DFT results

When Rh2CrIn in #225 is calculated with r²SCAN + spin-orbit coupling, the orbital moments (spins along [1 1 −1], Rh) is -0.021 μB and the orbital moments (spins along [1 −1 0], Rh) is -0.005 μB.